First-principles data

crystal & space group & case & theory & p-type PF_max (averaged over directions, model fitted to full electron-phonon matrix elements) [μW/(cm K²)] \\
\hline
Ga2AlN3 & Cmc21 & carriers: holes & a model fitted to full electron-phonon transport (PBEsol, on bands fitted to HSE06's, with spin-orbit coupling) & 29 \\